Co6Pd2B [P4/mmm] by DFT-r2SCAN → volume per atom 11.9 Å3/atom
Na2CdGeS4 [I-4, tetragonal] by r²SCAN+rVV10 shifted to the HSE06 gap → long-wavelength refractive index 2.10, electronic contribution to the dielectric constant 4.41, index of refraction n for 589 nm light 2.19, zero-frequency electronic birefringence Δn(0) 0.066, refractive-index anisotropy at 589 nm 0.065, Abbe's number 17
ZnAlON [Pna21, orthorhombic] by r²SCANh → total (electronic + ionic) dielectric constant 9.0
Ta2VTe4 [C2/m, monoclinic] by DFT-r2SCAN → heat of formation -0.45 eV atom⁻¹
Rh2Pt6Zn [P42/mnm, tetragonal] by DFT-HSE06 → calculated energy band gap 0.00 eV
MgHgCd2S4 [I-42m, tetragonal], antisite Hg on the Cd sublattice, in the growth that favours it most by r²SCAN+rVV10 with HSE06 band edges → formation energy (EF = Eg/2) 0.10 eV
Li4FeNbTe2O12 [P1] by r²SCAN+U → me* 1.00 mₑ
P4/mmm MnIr(110) on P63/mmc YCuO2(10-10) by r²SCAN+rVV10 (remark: this method failed a lab check: work of separation) → ideal work of separation (W_sep) 1.99 J m⁻²
cubic Mo3Si(111) on rhombohedral Ge4As2Te7(0001) by r²SCAN+rVV10 → shortest interfacial contact distance 2.58 angstrom, dipole potential step across the interface -0.49 eV
SrNiC2(100) [Amm2, orthorhombic], terminated by a half-occupied layer of Sr, with NiC2 beneath, from the bulk band edges by DFT-r2SCAN → valence band maximum below the vacuum level 2.20 eV
Cd2ZnAsI3 [Pm, monoclinic] by r²SCAN+rVV10 → energy above the convex hull 33 meV atom⁻¹, cohesive energy 2.17 eV atom⁻¹, volumetric mass density 5.02 g/cm^3, formation enthalpy with spin-orbit coupling -0.481 eV atom⁻¹
Mg2FeO3 [P21/m, monoclinic] by r²SCAN+U → volume per atom 9.6 Å3/atom
Y6NiSe3S2 [C2/m, monoclinic] by DFT-r2SCAN → L* 59, CIELAB a* (+ red, − green) 3, CIE 1976 b* coordinate 6, chroma (C*ab) 6
Tl(0001)/Sn-ended SrSnO3(010) by r²SCAN+rVV10 → equilibrium interfacial distance d0 2.24 angstrom
Ca2MnWO6 [R3], at 600 K by r²SCAN+U → κ_lat 2.2 W m⁻¹ K⁻¹, lattice contribution to thermal conductivity in the isotopically pure limit 2.2 W m⁻¹ K⁻¹, lattice thermal conductivity at a grain size of 100 nm 1.9 W m⁻¹ K⁻¹, thermal diffusivity of the lattice 0.71 mm²/s, constant-volume heat capacity 3.13 MJ/(m³ K), anharmonic phonon linewidth as a percentage of phonon frequency (weighted by heat capacity) 7.3
Pd5Pt3 [R-3m] by DFT-r2SCAN → ħω_p 6.36 eV, Fermi velocity vF (rms) 3.63 ×10⁵ m/s, electrical resistivity times electron MFP 5.36 ×10⁻¹⁶ Ω m², lowest Drude plasma frequency 6.15 eV, Drude plasma energy (maximum over directions) 6.46 eV, ρ × λ (best axis) 5.22 ×10⁻¹⁶ Ω m²
C13H11NO4 [P-1, triclinic] by r²SCAN+rVV10 → mean C Bader volume 9.2 Å^3, mean H Bader volume 6.0 Å^3, mean O Bader volume 15.9 Å^3, mean N Bader volume 16.5 Å^3
Cs2SnBr6 [Fm-3m] by AMSET without the carriers' screening of phonons (r²SCAN's bands fitted to HSE06's, with spin-orbit coupling) → μh (AMSET, 900 K) 0.0 cm²/Vs, maximum p-type power factor at 900 K from AMSET 1.0 μW/(cm K²), S (AMSET, p = 10¹⁹ cm⁻³, T = 900 K) 585 uV/K, ZT_max (p-type, T = 900 K, κph assumed) 0.09, μh (AMSET, 900 K, second-best axis) 0.0 cm²/Vs, Fröhlich scattering rate for holes in the pristine material at 900 K 2047.9 per ps
Y3Pt4Al7 [C2/m, monoclinic] by DFT-r2SCAN → incompressibility 123 GPa
TaVB3(001) [Cmcm, orthorhombic], 9.1 Å film by PET-MAD-S 1.6 (machine-learned potential) → surface formation energy 3.34 J m⁻²
half-Heusler magnesium silver antimonide by DFT-r2SCAN → net magnetization 0.00 Bohr magnetons per atom
Zr3TaSe7Te [Cm, monoclinic] by r²SCAN+D3(BJ) → heat of formation -1.32 eV atom⁻¹
MgRuCoGe [F-43m, cubic] by optB86b-vdW (remark: doubtful: it includes the strain energy of another functional's geometry) → heat of formation -0.16 eV atom⁻¹
In2GaAs3 [Cmc21], (100) surface, 12.3 Å film by DFT-r2SCAN → calculated direct gap Eg,dir 1.137 eV